DFT results

| Crystal | Symmetry | Theory | Remark | Highest zone-center phonon frequency [cm-1] |
|---|---|---|---|---|
| silver copper aluminum sulfide (AgCuAl2S4) | I-42m | PET-MAD-S 1.6+D3(BJ) (machine-learned potential) | without LO-TO splitting | 451 |